First-principles data

Y$_{5}$RuZn$_{4}$ in P4/mmm / r2SCAN / R(450 nm): 46 % / R(550 nm): 48 % / R(633 nm): 51 % / R(650 nm): 51 %
InGa2Sn2 in P4/mbm / r2SCAN / R(450 nm): 88 % / R(550 nm): 87 % / R(633 nm): 87 % / R(650 nm): 87 %
YMg$_{2}$Pd$_{2}$ in I4/mmm / r2SCAN / R(450 nm): 51 % / R(550 nm): 61 % / R(633 nm): 75 % / R(650 nm): 76 %
Ca3PtSn3Bi2 in P-62m / r2SCAN+rVV10 / R(450 nm): 55 % / R(550 nm): 52 % / R(633 nm): 47 % / R(650 nm): 46 %
Ba$_{2}$PdGa$_{3}$Al$_{4}$ in P$\bar{4}$m2 / r2SCAN / R(450 nm): 57 % / R(550 nm): 58 % / R(633 nm): 57 % / R(650 nm): 57 %
CaYIn$_{2}$ in Fm$\bar{3}$m / r2SCAN / R(450 nm): 65 % / R(550 nm): 62 % / R(633 nm): 56 % / R(650 nm): 54 %
Cu$_{6}$Zn$_{2}$Ga in C2/m / r2SCAN / R(450 nm): 58 % / R(550 nm): 62 % / R(633 nm): 80 % / R(650 nm): 82 %
HfFeNiAl in F-43m / r2SCAN / R(450 nm): 40 % / R(550 nm): 45 % / R(633 nm): 50 % / R(650 nm): 50 %
Ca$_{8}$N in Fm$\bar{3}$m / r2SCAN / R(450 nm): 41 % / R(550 nm): 59 % / R(633 nm): 67 % / R(650 nm): 67 %
Sr$_{2}$ScPt$_{4}$Sn$_{3}$ in P$\bar{4}$m2 / r2SCAN / R(450 nm): 42 % / R(550 nm): 49 % / R(633 nm): 45 % / R(650 nm): 48 %
Y$_{4}$GeCSb in Cmcm / r2SCAN / R(450 nm): 38 % / R(550 nm): 41 % / R(633 nm): 39 % / R(650 nm): 38 %
Y5Ge2B8 in P4/mbm / r2SCAN / R(450 nm): 39 % / R(550 nm): 42 % / R(633 nm): 43 % / R(650 nm): 43 %